Task: estimate the HSE06+D3(BJ) result for VS3 (Cmcm) (on the lattice of NbS3).
Answer: maximum spin magnetic moment on a single atom 1.182 μB

Task: estimate the r2SCAN result for LaNiRuSi2 (lanthanum nickel ruthenium silicide) (I-4m2, tetragonal).
Answer: worst-axis ρ0λ 20.3 ×10⁻¹⁶ Ω m²

Q: What does r2SCAN give for ErPdSn (Pnma)?
A: The reflectance at a wavelength of 450 nm is 38 %, the reflectance at a wavelength of 550 nm is 45 %, the reflectance at a wavelength of 633 nm is 51 % and the reflectance at a wavelength of 650 nm is 51 %.

Q: What does r2SCAN give for beta-Zn3(PO4)2 (P21/c, monoclinic)?
A: The average QTAIM atomic volume of Zn is 10.0 Å3, the average QTAIM atomic volume of P is 2.8 Å3 and the average QTAIM atomic volume of O is 14.5 Å3.